weberite-type TaDy3O7 [C2221] | r2SCAN meta-GGA (remark: 4f levels left out) | formation energy relative to the convex hull: 0.0 meV atom⁻¹ | D_calc: 8.89 g/cm³ | DFT+SOC formation energy: -3.728 eV atom⁻¹
TiV2MoO6 [R3], -2.4% biaxial strain in the (11-20) plane | r2SCAN meta-GGA (remark: doubtful: the cells may be in different spin or electronic states, so their differences needn't come from the stated change) | computed energy gap: 0.16 eV
KAgMnBr6 [P312] | r²SCAN+U+rVV10 | formation energy relative to the convex hull: 94 meV atom⁻¹ | D_calc: 3.98 g/cm³
Rh4SiP [R-3m] | r2SCAN meta-GGA | occupation n_4d per Rh atom: 8.3 | Rh 4d-band center vs. EF (occupied states): -2.74 eV | occupation n_3p per Si atom: 2.6 | Si 3p-band center vs. EF (occupied states): -4.27 eV | occupation n_3p per P atom: 3.3 | P 3p-band center vs. EF (occupied states): -5.64 eV
ZrTa2C2 [Immm], (010) surface | r2SCAN meta-GGA | surface energy: 2.29 J m⁻²
MnFeSi [P-62m] | r2SCAN meta-GGA | volume dependence of the magnetic moment, ∂ln m/∂ln V: 0.66 | bulk modulus B: 169 GPa
SnInRh2Sr [P4/nmm] | r2SCAN meta-GGA | reflectivity for light of wavelength 450 nm: 55 % | reflectivity for light of wavelength 550 nm: 53 % | reflectivity for light of wavelength 633 nm: 61 % | reflectivity for light of wavelength 650 nm: 62 %
RhNiTiMg [F-43m] | r2SCAN meta-GGA | reflection dip wavelength λ_dip: 510 nm | reflectivity at the bottom of the spectral dip: 47 %
ZnCoY2 [P4/mmm] | DFT (PBEsol) | V/N: 19.9 A^3/atom
Zr3HfO8 [P-1] | r2SCAN meta-GGA | net magnetization: 0.00 Bohr magnetons per atom
CdAg2GeTe3Se [Cm] | HSE06 hybrid DFT | computed energy gap: 0.64 eV
WAl5 [P6322], Mo substituting for W, 1 in 6 | DFT (PBEsol) | DOS within ~0.4 eV of EF: 0.197 states/eV per atom
Rb2TeCl4Br2 [I4/mmm], on the lattice of Cs2TeCl4Br2 | DD-RSH-CAM | computed smallest direct gap: 4.678 eV
Ga2Au3Pt [Cmc21] | r2SCAN meta-GGA | unscreened free-electron (Drude) plasma energy: 5.16 eV | minimum unscreened ħω_p over polarizations: 4.85 eV | plasmonic quality factor −ε1/ε2 at 633 nm: 0.34 | solar absorptance αs (opaque): 31 % | visible light transmittance of a 10 nm film: 20 % | width of the hyperbolic region: 0.00 eV
MgBa3 [P4/mmm] | r2SCAN meta-GGA | bulk modulus: 11 GPa
Ni2TaS3 [P21/m], 2D slab, layer number N = 1 | r²SCAN+D3(BJ) | average nearest-neighbor distance: 2.255 Å | z_max − z_min of the atomic positions: 3.224 Å | unit-cell parameter a: 3.430 Å | b-axis length: 10.24 Å